Computed values

Within PET-OMAD-S (machine-learned potential), AgNbSi$_{2}$ (P4/nmm) is found to have a unit-cell volume of 122.3 Å³, a number of formula units Z of 2 and a volume per atom of 15.29 Å³.

MgGaAlSe2Te2 (C2) was studied in revM06, where its unit-cell volume equals 402.8 Å³ and its number of atoms in the cell equals 14.

USb2 (P4/nmm) was studied in GGA-PBEsol, where its cell volume V (Z = 2) equals 154.0 Å³ and its volume per atom equals 25.66 Å³.

vacancy-ordered double perovskite Rb2SnBr6 (Fm-3m) was studied in GGA-PBEsol, where its unit cell volume (36 atoms) equals 1200 Å³ and its volume per atom equals 33.34 Å³.